{"compound": "Na2 Pd1 S2", "space_group": "Cmc2₁", "system": "neutral vacant Na site (Va(Na)), Wyckoff 4a, (x, y, z) = (0, 0.07, 0), Na-rich chemical potentials", "method": "r2SCAN meta-GGA", "unrelaxed formation energy [eV]": 2.88}
{"compound": "ordered Ga₀.₅Al₀.₅Sb", "space_group": "R3m", "system": "neutral vacant Al site (Va(Al)), Al-rich", "method": "r²SCAN+rVV10", "unrelaxed formation energy [eV]": 3.19}
{"compound": "N6 Sc5 Y1", "space_group": "C2/m", "system": "neutral vacant Y site (Va(Y)), Y-rich", "method": "r2SCAN meta-GGA", "unrelaxed formation energy [eV]": 9.83}
{"compound": "As2 Ca1 O6", "space_group": "P3̄1m", "system": "neutral vacant O site (Va(O)), O-rich", "method": "r2SCAN meta-GGA", "unrelaxed formation energy [eV]": 4.58, "change of net moment [μB]": 0.0}